First-principles data

1. Ca7Si2Bi2 in R-3m: r2SCAN meta-GGA shear modulus 21 GPa, Young's modulus 53 GPa
2. Na2Pd3O4 in Immm: r2SCAN meta-GGA shear modulus 37.4 GPa, Young's modulus 101 GPa, Poisson ratio 0.35, density 6.49 g/cm³, hydrostatic bulk modulus 97.9 GPa, universal anisotropy index 4.9; vs observed: density = 6.5 g/cm³ (orthorhombic, X-ray density, X-ray diffraction)